* B20 ruthenium monosilicide: rVV10 unit-cell volume (8 atoms) 108.1 Å³
* Au4Ga3Sb3 in P3m1: AM05 unit-cell volume 218.6 Å³, number of formula units Z 1
* SrNaSb in No. 194: SCAN+rVV10 unit-cell volume (Z = 2) 187.9 Å³, volume per atom 31.32 Å³
* In7N3As3Sb in Imm2: PBEsol unit-cell volume 636.3 Å³, number of formula units Z 2